Simulation summary

NaNbTe2 in P63/mmc was studied in r2SCAN+rVV10, where its unit cell volume equals 200.5 Å³ and its number of atoms in the cell equals 8.